Calculated properties

Crystal, Symmetry, Method, Logarithmic volume derivative of the magnetic moment, Bulk modulus (K) [GPa]
W2Mo6Cr, P-3m1, r²SCAN, 9.08, 256
FeNb3S6, P6322, r²SCAN, 0.07, 79.6
Ni5Pt2, C2/m, r²SCAN, 0.70, 225
tetragonal CrMn2GeC, I4/mcm, r²SCAN, 1.79, 113
MgMn2Te4, Fd-3m, r²SCAN+rVV10, 0.47, 47.6
VPt3Zn2, P4/mmm, r²SCAN, 1.63, 201
orthorhombic YTa2CrC4, Cmcm, r²SCAN, 4.05, 235
orthorhombic Zr3TiBi2, Immm, r²SCAN, 2.41, 101
monoclinic V2GaAl2, C2/c, r²SCAN, 3.80, 107
monoclinic CaNiP4O12, C2/c, r²SCAN+U, -0.02, 53.6
orthorhombic Sr4AgSn3, Pmm2, r²SCAN, 0.07, 32.6
monoclinic Ca3La2Sb3O14, C2/m, r²SCAN, 0.22, 140
monoclinic MnTa4C2S4, P2/m, r²SCAN, 0.32, 121
HfCoBN, P4/nmm, r²SCAN, 9.47, 275
monoclinic FePd2F8, C2/m, r²SCAN+U, 0.04, 44.4
triclinic V5S8 (pentavanadium octasulfide), P-1, r²SCAN, 0.80, 64.1